DFT results

r2SCAN shifted to the HSE06 gap gives GeOSe [P-4, tetragonal] a calculated absorption edge offset above E_g of 0.06 eV, an absorption threshold for vertical transitions at α = 10 μm⁻¹ of 3.45 eV, a direct absorption coefficient at 589 nm of 0.00 per μm and a limiting efficiency of a 0.5-micrometre-thick solar cell based on the direct absorption spectrum of 7.0 %. r2SCAN+rVV10 predicts that chalcopyrite silver indium telluride(101) (terminated by Te over In, Te and In, from the bulk band edges) has a conduction band minimum below the vacuum level of 4.65 eV. DFT (LDA) gives ferroselite (iron diselenide) a C33 of 280 GPa, a C44 of 80.6 GPa and a C66 of 139 GPa. r2SCAN+U shifted to the HSE06 gap gives K2Co3ScF12 [C2/m] a refractive index in the long-wavelength limit of 1.51, an ε_∞ of 2.29, a n at 589 nm of 1.55, a long-wavelength birefringence of 0.128, a Δn at 589 nm of 0.219 and an absorption threshold for vertical transitions at α = 1 μm⁻¹ of 1.91 eV. DFT (r2SCAN) predicts that Nb3ZrB4 [Pmm2, orthorhombic] has an average Bader volume per Zr atom of 12.7 Å³, an average Bader volume per Nb atom of 13.7 Å³ and an average Bader volume per B atom of 10.3 Å³. r2SCAN+rVV10 gives C10H6Br2O2S3 [P-1, triclinic] a mean Bader charge on carbon atoms of -0.11 e, a mean Bader charge on hydrogen atoms of 0.11 e, a mean Bader charge on oxygen atoms of -1.38 e, a mean Bader charge on sulfur atoms of 1.07 e and a mean Bader charge on bromine atoms of 0.01 e. hybrid DFT (HSE06) predicts that BiCuF5 [C2/c] has a magnitude of the largest Cu magnetic moment within atomic spheres of 0.82 μ_B. r2SCAN+rVV10 predicts that the rhombohedral KErS2(10-11)/rhombohedral Bi2Te2S(0001) interface has an interface separation energy of 0.22 J/m2, a shortest distance across the interface of 3.31 Å and a potential step due to the interface dipole of -0.65 eV. DFT (r2SCAN) gives the (10-1) surface of Sr5Mo2N7 [P-1] an E_surf of 0.92 J/m2. r2SCAN+rVV10 predicts that CaMnIn4Se8 [R3m] has a DOS at the Fermi level of 0.041 per eV per atom. PET-OMat-S (machine-learned potential) predicts that Y2BiO2 [I4/mmm] (+3% uniaxial strain along [100]) (remark: without LO-TO splitting) has a highest optical phonon frequency at Γ of 514 1/cm. DFT (r2SCAN) predicts that Cd4S2SeTe [R3m] (+0.75% uniaxial strain along [1-100]) has a softest optical mode frequency at q = 0 (negative if unstable) of 24.29 1/cm. r2SCAN+U gives the neutral Ni vacancy in NiCr2O4 (nickel chromite) [Ima2, orthorhombic] (μ_Ni at the Ni-rich limit) an energy of formation of 3.34 eV. r2SCAN+rVV10 predicts that I4/mcm Nb5Si3(100) on I-42m Cu2ZnGeS4(001) has a shortest distance across the interface of 2.31 Å and a potential step due to the interface dipole of -0.71 eV. r2SCAN + spin-orbit coupling predicts that hole carriers in C10H12N2O4Zn [P2/c, monoclinic] (remark: The holes are so heavy that they may hop rather than move in bands, which the calculation assumes) has a thermoelectric power at 600 K and a carrier density of 1e+18 cm⁻³ of 786 μV K⁻¹, a thermoelectric power at 600 K and a carrier density of 1e+19 cm⁻³ of 588 μV K⁻¹, a thermoelectric power at 600 K and a carrier density of 1e+20 cm⁻³ of 389 μV K⁻¹ and a thermoelectric power at 600 K and a carrier density of 1e+21 cm⁻³ of 194 μV K⁻¹. DFT (r2SCAN) predicts that TiAlSbO6 [P42nm, tetragonal] has an α_V/3 at 300 K (r2SCAN, full QHA) of 5.1 ppm/K, an absolute ratio of negative- to positive-Grüneisen mode contributions to thermal expansion at 300 K, calculated with r²SCAN of 4 % and a ratio of lattice thermal conductivity to coefficient of linear thermal expansion at 300 K (r2SCAN) of 3.06 MW/m. r2SCAN shifted to the HSE06 gap predicts that AuRaF6 [P-1, triclinic] has a calculated absorption edge offset above E_g of 0.05 eV, an absorption threshold for vertical transitions at α = 10 μm⁻¹ of 2.66 eV, a direct absorption coefficient at 589 nm of 0.00 per μm and a limiting efficiency of a 0.5-micrometre-thick solar cell based on the direct absorption spectrum of 4.3 %. DFT (r2SCAN) predicts that Ti6CP2 [P-62m, hexagonal] has an electric field gradient (EFG) V_zz at carbon nuclei of -1.38 ×10²¹ V/m², an EFG asymmetry parameter η at the C site of 0.00, an electric field gradient (EFG) V_zz at phosphorus nuclei of 0.16 ×10²¹ V/m² and an EFG asymmetry parameter η at the P site of 0.00. r2SCAN+rVV10 gives non-crystalline Hf-Zr-Y-Si-O-N (cation ratio Hf:Zr:Y:Si = 54:20:15:11, N/(N+O) = 0.35) (remark: a learned potential made the glass) a specific heat capacity in the harmonic approximation at 500 K of 0.372 kJ/(kg K) and a specific heat capacity in the harmonic approximation at 600 K of 0.385 kJ/(kg K). DFT (r2SCAN) gives Al7Au4Cu3O14 [R-3m, rhombohedral] a bulk modulus of 193 GPa. r2SCAN+rVV10 gives TlGeON [Pca21, orthorhombic] a number of 4p electrons per germanium atom in filled states of 1.1, a VBM-referenced center of mass of the occupied Ge 4p partial DOS of -4.43 eV, a number of 2p electrons per oxygen atom in filled states of 4.9, a VBM-referenced center of mass of the occupied O 2p partial DOS of -2.19 eV, a number of 2p electrons per nitrogen atom in filled states of 4.3 and a VBM-referenced center of mass of the occupied N 2p partial DOS of -3.45 eV. DFT (r2SCAN) gives RbBeBF6 [Pm, monoclinic] a volumetric mass density of 2.40 g/cm3, an energy relative to the most stable decomposition products of 112 meV/atom and an atomization energy per atom of 5.00 eV atom⁻¹. DFT (r2SCAN) predicts that Ru5MnTa2B2 [P4/mbm, tetragonal] has a volume of 12.7 A^3/atom. r2SCAN+rVV10 shifted to the HSE06 gap gives Pu2YTl3S6 [C2/m, monoclinic] a refractive index along c* at a wavelength of 589 nm of 2.58, a real part of the refractive index for E ∥ a at 589 nm of 2.66 and a refractive index n_b at 589 nm of 2.70.